First-principles data

We ran r²SCAN on Mg4AuIn3 [P4/mmm] and found that its bulk modulus is 52 GPa.
We ran r²SCAN on TiNi4Zn3 [Pmma] and found that its volume is 12 Å³/atom.
We ran r²SCAN+rVV10 on K2PbBeBr6 [R3] and found that its electron density of states mass is 1.7 m_e, its effective density of conduction states at 300 K is 5.6e+19 per cm³, its distance to the next conduction band is 0.44 eV, its hole mass is 5.8 m_e, its hole density of states mass is 11 m_e and its effective density of valence states at 300 K is 9.4e+20 per cm³.
We ran r²SCAN on trigonal CaF6Ge [P312, no. 149] and found that its elastic constant (C11) is 59.1 GPa, its elastic constant (C12) is 28.8 GPa, its elastic constant (C13) is 39.8 GPa, its elastic constant (C33) is 98.8 GPa, its elastic constant (C44) is 45.1 GPa and its elastic constant (C15) is 16.9 GPa.
We ran r²SCAN on ReAl12 [Im-3] and found that its nearest neighbours (Re–Al) is 2.70 Å.
When hexagonal KNbS2 [P-6m2, no. 187] is calculated with r²SCANh+SOC, the computed band gap is 1.4 eV.
Experimentally, LiF (Fm-3m) has a bulk modulus of 67.1 GPa. We ran AM05 on LiF [Fm-3m] and found that its bulk modulus is 67 GPa.
When Zr3Cu2Au [P4mm] is calculated with r²SCAN, the states at the Fermi level per eV per atom of its element (Zr 4d) is 0.84, the states at the Fermi level per eV per atom of its element (Cu 3d) is 0.087 and the states at the Fermi level per eV per atom of its element (Au 5d) is 0.059.
We ran r²SCAN+rVV10 on rhombohedral CdS [R3m, no. 160] (at a temperature of 300 K) and found that its median free path (heat carriers) is 100 nm, its median speed (heat carriers) is 1.8 km/s and its median lifetime (heat carriers) is 52 ps.
We ran PBEsol+DMFT at 600 K with J = 0.38 eV, paramagnetic on MnTaN [P4/nmm] (j: 0.38, double counting: following, bands: pbesol, kelvin: 600) and found that its paramagnet's gap by DMFT is 0.0 eV, its mass enhancement by DMFT is 1.49, its electronic heat capacity coefficient γ by DMFT, per formula unit is 12.6 mJ/(mol K²), its paramagnet's largest lasting local moment along one axis by DMFT is 0.57 μB and its largest instantaneous local moment along one axis by DMFT is 1.77 μB.
We ran r²SCAN+U on monoclinic Ba3BiO9Pu2 [Cm, no. 8] and found that its energy above hull is 19 meV/atom and its density is 8.11 g/cm³.
We ran r²SCAN+rVV10 on orthorhombic BNO10Pb6 [Pmmn, no. 59] and found that its computed band gap is 2.4 eV.
When Sr2Ag2In [C2/c] is calculated with r²SCAN, the states at the Fermi level per eV per atom of its element (Sr 4d) is 0.60, the states at the Fermi level per eV per atom of its element (Ag 4d) is 0.058, the states at the Fermi level per eV per atom of its element (In 5s) is 0.023 and the states at the Fermi level per eV per atom of its element (In 5p) is 1.27.
When NiS (millerite, R3m) is measured, the formation enthalpy is -82 kJ/mol, or -0.425 eV/atom (298.15 K). We ran PBEsol on cubic NiS [P213, no. 198] and found that its formation energy is -0.4 eV/atom.
We ran r²SCAN+rVV10 with dielectric-dependent hybrid r²SCAN band edges on tetragonal AgInS2(110) grown on tetragonal AgGaSe2(110), lattice match 2 (remark: not checked against measurements) and found that its valence offset (film less substrate) is -0.37 eV and its conduction offset (film less substrate) is -0.22 eV.
When monoclinic Ag2F6Zr [P21/c, no. 14] is calculated with r²SCAN, the formation energy is -2.7 eV/atom.